{"formula": "La₆Sb₃AsS₂", "sg": "C2/m", "xc": "r2SCAN+rVV10", "band centre from the Fermi level (filled shells, Sb 5p) [eV]": -2.19, "electrons per atom (filled shells, As 4s)": 1.5, "band centre from the Fermi level (filled shells, As 4s) [eV]": -10.47, "electrons per atom (filled shells, As 4p)": 3.8, "band centre from the Fermi level (filled shells, As 4p) [eV]": -2.51, "electrons per atom (filled shells, S 3p)": 4.6}
{"formula": "La6As3TeSe2", "sg": "C2/m", "xc": "r2SCAN+rVV10", "band centre from the Fermi level (filled shells, As 4p) [eV]": -2.61, "electrons per atom (filled shells, Te 5s)": 1.6, "band centre from the Fermi level (filled shells, Te 5s) [eV]": -12.06, "electrons per atom (filled shells, Te 5p)": 4.4, "band centre from the Fermi level (filled shells, Te 5p) [eV]": -3.81, "electrons per atom (filled shells, Se 4p)": 4.6}
{"formula": "Rb₂Tl₂Te₂Se", "sg": "C2/m", "xc": "r2SCAN+rVV10", "band centre from the Fermi level (filled shells, Te 5s) [eV]": -10.68, "electrons per atom (filled shells, Te 5p)": 4.6, "band centre from the Fermi level (filled shells, Te 5p) [eV]": -1.91, "electrons per atom (filled shells, Se 4p)": 4.8, "band centre from the Fermi level (filled shells, Se 4p) [eV]": -1.94}
{"formula": "Y₈Ge₃Te₅", "sg": "R-3m", "xc": "r2SCAN+rVV10", "band centre from the Fermi level (filled shells, Te 5s) [eV]": -12.42, "electrons per atom (filled shells, Te 5p)": 4.6, "band centre from the Fermi level (filled shells, Te 5p) [eV]": -4.08}
{"formula": "La₈Ge₅As", "sg": "I-4", "xc": "r²SCAN", "band centre from the Fermi level (filled shells, Ge 4p) [eV]": -1.63, "electrons per atom (filled shells, As 4s)": 1.5, "band centre from the Fermi level (filled shells, As 4s) [eV]": -10.66, "electrons per atom (filled shells, As 4p)": 3.8, "band centre from the Fermi level (filled shells, As 4p) [eV]": -2.78}
{"formula": "Lu2Fe12P7", "sg": "P-6", "xc": "r²SCAN", "band centre from the Fermi level (filled shells, P 3p) [eV]": -5.45}
{"formula": "PuCoBC", "sg": "P4/nmm", "xc": "r²SCAN", "band centre from the Fermi level (filled shells, B 2p) [eV]": -4.01, "electrons per atom (filled shells, C 2p)": 3.0, "band centre from the Fermi level (filled shells, C 2p) [eV]": -2.74}
{"formula": "TlPdSe", "sg": "C2/m", "xc": "r2SCAN+rVV10", "band centre from the Fermi level (filled shells, Se 4p) [eV]": -3.22}
{"formula": "Tl3Sc2PaS6", "sg": "C2/m", "xc": "r2SCAN+rVV10", "band centre from the Fermi level (filled shells, Pa 5f) [eV]": -1.58, "electrons per atom (filled shells, S 3p)": 4.6, "band centre from the Fermi level (filled shells, S 3p) [eV]": -4.04}
{"formula": "SmAgAs₂", "sg": "Pnma", "xc": "r²SCAN", "band centre from the Fermi level (filled shells, As 4p) [eV]": -2.84}